Compound; Space group; System; Method; Surface formation energy [J m-2]
Sr₂PdO₃ (101) surface; Immm; top layer Sr, then O; DFT-r2SCAN; 1.08